Simulation summary

N2 Sc1 Y1 (space group R-3m); HSE06; atomic volume: 12.9 Å^3/atom
Ba3 La4 O9 (space group R3); PBEsol+SOC; calculated energy gap: 2.85 eV
Ca2 In1 Mg3 Pt2 (space group Cm); r2SCAN; incompressibility: 57 GPa
(100) Cs3 O2 S2 V1 surface (space group Imm2), 16.3 Å slab; PBEsol; surface ionisation energy: 4.05 eV
Ta3Mn8Zn (space group P3m1); r2SCAN; incompressibility: 102 GPa
Ca6 Ir1 Zn1 (space group Amm2); r2SCAN; atomic volume: 31.7 Å^3/atom
(101) Ba5 Ca1 Mg4 surface (space group P4/mmm), 8.4 Å slab; PBEsol; WF: 2.63 eV
Zr2CuZn6 (space group P6/mmm), on the lattice of Zr2AgZn6; rev-vdW-DF2; DOS near E_F (about ±0.2 eV): 0.596 states/eV per atom
Pa3 Sb4 (space group I-43d); r2SCAN+rVV10; volume magnetization μ_0M: 0.18 T
(100) Hg4 Mg1 Se1 Te4 surface (space group Imm2), 4.6 Å slab; PBEsol; surface energy: 0.17 J/m^2
Ca4 Fe1 Mn7 O24 Sr4 (space group Cm); r2SCAN+U; Sr 4d projected DOS at the Fermi level (states/eV per Sr atom): 0.003; Ca 3d projected DOS at the Fermi level (states/eV per Ca atom): 0.003; Mn 3d projected DOS at the Fermi level (states/eV per Mn atom): 0.021; Fe 3d projected DOS at the Fermi level (states/eV per Fe atom): 0.20; O 2p projected DOS at the Fermi level (states/eV per O atom): 0.058
Pd2As2O7 (space group C2/c); r2SCAN shifted to the HSE06 gap; refractive index in the long-wavelength limit: 2.08; clamped-ion dielectric permittivity ε(∞): 4.31; optical constant n at 589 nm: 2.19; long-wavelength birefringence: 0.176; Δn at 589 nm: 0.232; Abbe's number: 9.6
In1 Sr4 Zn1 (space group P4/mmm), -1.2% strain applied along the [001] axis; r2SCAN; minimum optical phonon frequency ω_min at the Γ point (imaginary modes negative): 34.48 1/cm
As1 Fe4 Ge3 (space group Pm); r2SCAN; net magnetization: 0.00 μ_B/atom
TlSeO2F (space group P21/m); r2SCAN+rVV10; energy cost of exfoliation per unit area (ΔE_exf): 18.0 meV/Å^2; exfoliation energy E_exf: 50 meV/atom; monolayer IP: 5.91 eV
Hf1 S2 Sn1 Te2 (space group P3m1); rVV10; lattice constant a: 3.868 Å; unit-cell edge length c: 25.58 Å
Sc0.733Mg0.267S (space group Fm-3m), random substitutional alloy; r2SCAN; enthalpy of mixing: 33.1 meV/atom; Ω (regular solution model): 0.339 eV per shared site; theoretical density: 3.35 g/cm³; volume expansion relative to Vegard's rule: 0.4 %
Co3(C2O4)(SeO3)2 (space group C2/m); r2SCAN+U; mean net atomic charge of Co from Bader analysis: 1.48 e; mean net atomic charge of C from Bader analysis: 1.73 e; mean net atomic charge of Se from Bader analysis: 2.05 e; mean net atomic charge of O from Bader analysis: -1.20 e
Bi1 Br3 (space group P21/c), atomically thin sheet, 2-layer slab; r2SCAN+D3(BJ); energy of cleavage: 0.17 J/m^2
Al4 As2 Ga1 Sb3 (space group I-4m2); r2SCAN-L (remark: doubtful); electron effective mass: 0.21 mₑ
Ti4WIr3 (space group P4/mmm); r2SCAN; reflectance at a wavelength of 450 nm: 50 %; reflectance at a wavelength of 550 nm: 53 %; reflectance at a wavelength of 633 nm: 55 %; reflectance at a wavelength of 650 nm: 56 %
GaSbO4 (space group C2/m), +1.5% shear strain between [010] and [001]; PBEsol; elastic strain energy: 0.414 meV/atom; shear stress: 0.663 GPa
Mg1 N1 Ti1 Y2 (space group P4/mmm); r2SCAN; atomic volume: 20.5 Å^3/atom
Li1 Na3 Te6 Th2 (space group C2/m); HSE06; calculated energy gap: 2.18 eV